- MnKAs (space group P4/nmm): r2SCAN+rVV10, averaged at 300 K ⟨m$_h$*⟩ 0.74 m_0
- TlOCl (space group Pmmn): a calculation of effective masses (r2SCAN on HSE06+D3's structure, without spin-orbit coupling) ⟨m$_h$*⟩ 2.15 m_0, electron density-of-states effective mass 0.27 m_0, effective electron mass m$_n$* in the direction of lowest mass 0.24 m_0, m*$_e$ along the heaviest axis 0.34 m_0, energy separation to the next conduction band at the CBM 2.56 eV, hole density-of-states effective mass 6.82 m_0